Computed values

Within DFT (r2SCAN), Ca2HfGeO6 (space group R3) is found to have a formation enthalpy of -3.0 eV atom⁻¹.